Calculated properties

1. Mg4CuZn (I422): r2SCAN real part of the dielectric constant at a wavelength of 633 nm -27, imaginary part of the dielectric function at 633 nm 13
2. CaMgTi4O10 (Amm2), uniaxial strain ε = -0.5% along [001]: DD-r2SCANH calculated band gap 6.11 eV
3. NaBa2RuO6 (Fm-3m): PBEsol+DMFT largest long-lived d-shell local moment in the paramagnetic state 0.496 μ_B, largest instantaneous d-shell magnetic moment 1.748 μ_B, quasiparticle mass enhancement 1/Z 1.278
4. SrYGa (I4/mmm): PBEsol bulk elastic modulus 35 GPa
5. 2D heterostructure SnSe2/antimonene: r2SCAN+rVV10 with HSE06 band edges (remark: unreliable, as it has next to no gap) conduction band offset (SnSe2 relative to antimonene) -1.122 eV
6. Ti2CuZn3 (Fmmm): r2SCAN Cu local moment 0.05 μ_B
7. Au8Ga (I4/mmm): r2SCAN calculated band gap 0.00 eV
8. RbCeCo2Cl8 (R-3): r2SCAN+U+rVV10 energy above hull (E_hull) 85 meV per atom, mass density 3.18 g/cm^3
9. BaSeO3 (P21/m), electrons: HSE06+SOC maximum power factor divided by relaxation time at room temperature 9.7 ×10¹⁰ W/(m K² s), maximum power factor divided by relaxation time at 600 K 23 ×10¹⁰ W/(m K² s), maximum power factor divided by relaxation time at 900 K 33 ×10¹⁰ W/(m K² s)
10. tetragonal PbClF(001)/cubic BaSe(100) heterointerface: r2SCAN+rVV10 with HSE06 band edges valence band offset (PbClF relative to BaSe) -2.15 eV, conduction band offset (PbClF relative to BaSe) -0.532 eV
11. MnGe7O16 (Immm), temperature: 300: r2SCAN (remark: without scattering by spins) phonon thermal conductivity κph in the direction where it is highest, from the Boltzmann equation with r2SCAN at room temperature 44.52 W m⁻¹ K⁻¹, directionally averaged lattice thermal conductivity κl at room temperature for a monoisotopic composition (Peierls–Boltzmann equation, r2SCAN) 39.42 W m⁻¹ K⁻¹, r2SCAN-BTE κl ∥ a at room temperature 35.27 W m⁻¹ K⁻¹, lattice thermal conductivity along the b axis at room temperature (BTE, r2SCAN) 33.78 W m⁻¹ K⁻¹, c-axis lattice thermal conductivity at room temperature from the Boltzmann transport equation with r2SCAN 44.52 W m⁻¹ K⁻¹
12. WMoTe2Se2 (P3m1): r2SCAN+rVV10 shifted to the HSE06 gap refractive index extrapolated to infinite wavelength 3.71, optical dielectric constant 13.7, refractive index at 589 nm 4.67, optical birefringence (λ → ∞) 0.765, birefringence value (Δn) at λ = 589 nm 1.336, energy at which direct absorption first reaches 1 per micrometre 1.55 eV
13. K2LiAlH6 (R-3m), Li vacancy, in equilibrium with the host's decomposition products: r2SCAN with HSE06 band edges (remark: further charges may be stable) E_form at the VBM (q = +1) 0.01 eV, E_form at the VBM (q = -1) 3.20 eV
14. T-lanthanum cuprate (I4/mmm): r2SCAN energy above hull (E_hull) 29 meV per atom, cohesive energy per atom 6.15 eV atom⁻¹, mass density 7.13 g/cm^3 [expt.: La2CuO4 (Cmce): density 7.03 g/cm³ (single crystal, annealed in N2)]
15. C2H6Br5SeTa (Cmc21), P = 2 GPa: r2SCAN+rVV10+SOC cell volume per atom 17.4 Å^3/atom
16. K6CuSi2O8 (P-1): r2SCAN Pugh's ratio B/G 1.99, compressional wave velocity 5.01 km/s, sound velocity vT (shear mode) 2.75 km/s, average sound velocity 3.07 km/s, Debye temperature (ΘD) 355 K, lower limit of lattice thermal conductivity 0.89 W m⁻¹ K⁻¹
17. NaGeVS3 (P21/m): r2SCAN+rVV10 hole effective mass along the b axis 0.58 m_e, m*h,∥c 0.68 m_e, mh* normal to the bc plane 3.9 m_e
18. Y4Rh9Ge5 (R-3m): r2SCAN (remark: metallic, and in good metals electrons carry most of the heat) κe (Wiedemann–Franz, 300 K) 15 W m⁻¹ K⁻¹, Pugh's ratio B/G 2.09, compressional wave velocity 5.52 km/s, sound velocity vT (shear mode) 2.98 km/s, average sound velocity 3.33 km/s, Debye temperature (ΘD) 385 K, lower limit of lattice thermal conductivity 0.97 W m⁻¹ K⁻¹
19. C14 MoBe2 (P63/mmc): r2SCAN C_abs/V of a small sphere in water (400–700 nm) 11 μm²/μm³, C_abs/V of a small sphere in water (700–1350 nm) 3.3 μm²/μm³
20. InAlAs2 channel with a Zr0.4Si0.6O2 dielectric: dielectric-dependent PBE0 (remark: a learned potential made the glass; this method failed its lab check) calculated insulator band gap 7.746 eV
21. orthorhombic AlGaN2(100) [wurtzite (11-20)] covered by cubic SrTe(100): r2SCAN+rVV10 work of separation W_sep 0.620 J m⁻², shortest interatomic distance across the interface 2.61 Å, interface dipole -0.559 eV
22. VSi2C3 (Cmc21), Cmc21 order with 56% unlike pairs: PBEsol cell volume per atom 10.8 Å^3/atom
23. orthorhombic-I hafnium oxide, Hf-site Ta: r2SCAN with HSE06 band edges ZPL (h⁺ capture at q = 0) 4.66 eV, lattice reorganization energy λ (h⁺ capture, initial q = 0) 0.83 eV, avg. phonon energy (h⁺ capture at q = 0) 77 meV, lower-bound estimate of the Huang–Rhys parameter S for hole trapping in charge state 0 10.7, classical barrier for nonradiative hole capture in charge state 0 4.44 eV, emission peak energy for radiative hole capture in charge state 0 3.83 eV
24. SrZn2Bi2 (Fmmm): HSE06 calculated Eg (with SOC) 0.00 eV
25. C18H14ClF3O2 (P21): HSE06 calculated min. direct gap 4.55 eV, calculated Eg (with SOC) 4.55 eV
26. calcium hydride fluoride (P4222): PBEsol median optical transition energy E_med 8.259 eV, energy relative to the F-43m ordering -8.131 meV per atom
27. yttrium oxyorthogermanate (C2/c), positive charge carriers (holes): HSE06+SOC thermopower at 600 K for a doping level of 1e+18 cm⁻³ 738 μV K⁻¹, thermopower at 600 K for a doping level of 1e+19 cm⁻³ 540 μV K⁻¹, thermopower at 600 K for a doping level of 1e+20 cm⁻³ 341 μV K⁻¹, thermopower at 600 K for a doping level of 1e+21 cm⁻³ 133 μV K⁻¹
28. anatase-type zirconia (I41/amd): HSE06+BSE binding energy of the first direct exciton 0.511 eV, optical gap (lowest bright exciton) 5.219 eV, n(589 nm) with excitonic effects 2.157 [expt.: ZrO2 (phase not stated): refractive index 2.13]
29. Mg2SiS4 (P-3m1): LDA formation energy from the elements -1.24 eV atom⁻¹
30. WO3 (P21/c), interstitial Ni: r2SCAN with HSE06 band edges no. of unpaired e⁻ (charge +4) 0.00, no. of unpaired e⁻ (charge +3) 1, no. of unpaired e⁻ (charge +2) 2, no. of unpaired e⁻ (charge +1) 1, no. of unpaired e⁻ (charge 0) 2
31. strontium chromate (P21/c): r2SCAN magnetic moment 0.00 μB per atom
32. LuSc2AlN4 (R3m): r2SCAN effective mass of electrons 0.28 m_e